Simulation summary

Ca3AgAu2 in #65
functional: DFT (r2SCAN)
stiffness matrix element C11: 76.8 GPa
stiffness matrix element C12: 34.7 GPa
stiffness matrix element C13: 38.1 GPa
stiffness matrix element C22: 76.2 GPa
stiffness matrix element C23: 37.6 GPa
stiffness matrix element C33: 75.3 GPa

HfCu4Sn in #216
functional: DFT (r2SCAN)
partial DOS of Hf 5d states at E_F per eV and Hf atom: 1.94
partial DOS of Cu 3d states at E_F per eV and Cu atom: 0.18
partial DOS of Sn 5s states at E_F per eV and Sn atom: 0.11
partial DOS of Sn 5p states at E_F per eV and Sn atom: 0.30